Calculated properties

CoF6Fe [Imma] by r²SCAN+U → conventional cell volume (32 atoms) 539.2 Å³
LiPt2Zr [P4/mmm] by MACE-MPA-0 (machine-learned potential) → conventional cell volume (4 atoms) 65.97 Å³, volume per atom 16.49 Å³
IrGe [P63/mmc] by DFT (r2SCAN) → conventional cell volume 64.68 Å³, number of atoms in the cell 4
L21 AlHfPd2 by DFT (r2SCAN) → conventional cell volume 260.5 Å³, number of formula units Z 4
B2CuO4 [I-42d] by r²SCAN+D4 → conventional cell volume 736.7 Å³, number of atoms in the cell 84
K2O8IBr [I-4m2] by DFT (PBEsol) → conventional cell volume 431.1 Å³, number of formula units Z 2
AlB2 [P6/mmm] by DFT (LDA) → conventional cell volume 24.61 Å³, number of formula units Z 1
Sc3Ni5B2 [P4/mbm] by DFT (PBE) → conventional cell volume (20 atoms) 249.0 Å³, volume per atom 12.45 Å³